Simulation summary

Q: What does MACE-MPA-0 (machine-learned potential) give for wolframite-type InVO4 [P2/c]?
A: The unit-cell volume (12 atoms) is 137.6 Å³ and the volume per atom is 11.47 Å³.

Task: estimate the r2SCAN+rVV10 result for C₁₂H₁₄N₄O₅ [P1̄, No. 2].
Answer: unit-cell volume 637.0 Å³ and number of atoms in the cell 70